DFT results

With r²SCAN+rVV10, we obtain for glassy 77.7SnO2-18.7ZnO-3.6Ga2O3 (mol%) (remark: a learned potential made the glass) a density of 6.385 g/cm³, a Young's modulus of 123.350 GPa, a mean coordination of the cations of 5.570, a mean bond length of 2.053 Å and a formation energy of -1.725 eV/atom.

With hybrid DFT (HSE06), we obtain for SrAl (#221) a volume of 30.6 Å³ per atom.

Calculations on BaAg2CrS4 (#23) with DFT (r2SCAN) yield a site moments (Cr) of 1.91 μB and a site moments (S) of -0.04 μB.

With r²SCAN+rVV10, we obtain for Tl2Mg2USe6 (C2/m) a mean Bader basin volume (Tl) of 30.8 Å³, a mean Bader basin volume (Mg) of 6.2 Å³, a mean Bader basin volume (U) of 18.6 Å³ and a mean Bader basin volume (Se) of 34.5 Å³.